We ran DFT (r2SCAN) on Tb2O2Te (space group I4/mmm) and found that its compression modulus is 87 GPa.
We ran DFT (r2SCAN) on Ca2CdO2Cl2 (space group C2/m) and found that its compression modulus is 54 GPa.